At the r2SCAN+rVV10 level, BiSc2Te (R-3m, rhombohedral) (remark: metallic, and in good metals electrons carry most of the heat) shows a ratio of bulk modulus to shear modulus of 1.73, a longitudinal speed of sound of 4.17 km/s, a sound velocity v_T (shear mode) of 2.38 km/s, a mean sound velocity v_m of 2.65 km/s, a Θ_D of 266 K and a minimum lattice thermal conductivity of 0.57 W m-1 K-1.

At the r²SCAN level, InMgLaGe2 (P3m1, trigonal) shows a ratio of bulk modulus to shear modulus of 1.41, a longitudinal speed of sound of 4.65 km/s, a sound velocity v_T (shear mode) of 2.81 km/s, a mean sound velocity v_m of 3.11 km/s, a Θ_D of 315 K and a minimum lattice thermal conductivity of 0.66 W m-1 K-1.

At the r²SCAN level, IrNiSc (Imma, orthorhombic) (remark: metallic, and in good metals electrons carry most of the heat) shows a ratio of bulk modulus to shear modulus of 2.48, a longitudinal speed of sound of 5.27 km/s, a sound velocity v_T (shear mode) of 2.70 km/s, a mean sound velocity v_m of 3.02 km/s, a Θ_D of 366 K and a minimum lattice thermal conductivity of 0.98 W m-1 K-1.

According to r2SCAN+U, MgTiMo(PO4)3 (R3c) has a ratio of bulk modulus to shear modulus of 2.50, a longitudinal speed of sound of 7.69 km/s, a sound velocity v_T (shear mode) of 3.93 km/s, a mean sound velocity v_m of 4.40 km/s, a Θ_D of 565 K and a minimum lattice thermal conductivity of 1.6 W m-1 K-1.

At the r²SCAN level, Al4Au3PtY2 (P-4m2, tetragonal) (remark: metallic, and in good metals electrons carry most of the heat) shows a ratio of bulk modulus to shear modulus of 2.97, a longitudinal speed of sound of 4.28 km/s, a sound velocity v_T (shear mode) of 2.06 km/s, a mean sound velocity v_m of 2.32 km/s, a Θ_D of 258 K and a minimum lattice thermal conductivity of 0.65 W m-1 K-1.

At the r²SCAN level, ZnIn (P63/mmc) (remark: metallic, and in good metals electrons carry most of the heat) shows a ratio of bulk modulus to shear modulus of 2.72, a longitudinal speed of sound of 3.40 km/s, a sound velocity v_T (shear mode) of 1.69 km/s, a mean sound velocity v_m of 1.90 km/s, a Θ_D of 205 K and a minimum lattice thermal conductivity of 0.49 W m-1 K-1.

At the r²SCAN level, LiPtF6 (R-3) shows a ratio of bulk modulus to shear modulus of 1.27, a longitudinal speed of sound of 3.01 km/s, a sound velocity v_T (shear mode) of 1.87 km/s, a mean sound velocity v_m of 2.06 km/s, a Θ_D of 268 K and a minimum lattice thermal conductivity of 0.72 W m-1 K-1.

According to r²SCAN, Ca2LaTaO6 (Pc) has a ratio of bulk modulus to shear modulus of 2.08, a longitudinal speed of sound of 6.17 km/s, a sound velocity v_T (shear mode) of 3.34 km/s, a mean sound velocity v_m of 3.73 km/s, a Θ_D of 465 K and a minimum lattice thermal conductivity of 1.3 W m-1 K-1.